First-principles data

With DFT-r2SCAN, we obtain for tetragonal BMn2 (I4/mcm) (remark: In frozen waves, with the same functional and other k-points, the mode nearest to the one at 592 cm⁻¹ lies at 619, so that frequency is doubtful) a linear strain along a (%) per 1% increase in volume of 0.31 and a percent change in lattice parameter c per 1% change in volume of 0.39. Calculations on tetragonal intermetallic SrMgPdSn2 (I-4m2) with DFT-r2SCAN yield a Vzz at the Sr nucleus of 1.25 ×10²¹ V/m², an EFG asymmetry parameter η at the Sr site of 0.00, an abs(CQ) for Sr of 9.25 MHz, a max. NQR freq. (Sr) of 1.54 MHz, a Vzz at the Mg nucleus of -0.31 ×10²¹ V/m² and an EFG asymmetry parameter η at the Mg site of 0.00. Calculations on Ag2ScS2Cl (P-3m1) with DFT-r2SCAN yield a formation energy from the elements of -1.13 eV/atom. With r²SCAN+rVV10 shifted to the HSE06 gap, we obtain for monoclinic cesium neodymium samarium sulfide Cs3Nd2SmS6 (C2/m) a n(0) of 2.18, an electronic dielectric constant of 4.75, a real part of the complex refractive index at 589 nm of 2.29, a Δn (long-wavelength limit) of 0.075, a refractive-index anisotropy at 589 nm of 0.096 and a Vd of 14. With r²SCAN with spin–orbit coupling, we obtain for p-type transport in orthorhombic intermetallic SrCaSn (Pnma) (remark: The undoped crystal's own electrons and holes change the coefficient by 10 μV/K or more up to 10¹⁸ per cm³ at 600 K and up to 10¹⁹ at 900 K, and the second set's often at heavier doping and lower temperature too. Those values, of which some even have their sign reversed, hang on the gap, and on giving electrons and holes the same relaxation time. r2SCAN usually makes a gap too narrow. HSE06 gives these bands a gap of 0.64 eV) a thermoelectric power at 600 K and a carrier density of 1e+18 cm⁻³ of 458 μV K⁻¹, a thermoelectric power at 600 K and a carrier density of 1e+19 cm⁻³ of 384 μV K⁻¹, a thermoelectric power at 600 K and a carrier density of 1e+20 cm⁻³ of 199 μV K⁻¹ and a thermoelectric power at 600 K and a carrier density of 1e+21 cm⁻³ of 76 μV K⁻¹. With DFT-r2SCAN, we obtain for rhombohedral BaO24P6Ti4 (R-3) an inverse volume compressibility of 64.5 GPa. With r²SCAN+rVV10, we obtain for monoclinic P3SbSn2Zn2 (C2) (600 K) an intragrain lattice thermal conductivity along a for a grain size of 100 nm of 3.8 W/(m·K), an intragranular κ_lat along the b axis (grain size 100 nm) of 3.9 W/(m·K) and a lattice thermal conductivity along the c axis within a single 100 nm grain of 4.2 W/(m·K). Calculations on orthorhombic O6Si2Ti (Pbca) with DFT-HSE06 yield a calculated energy band gap of 5.18 eV.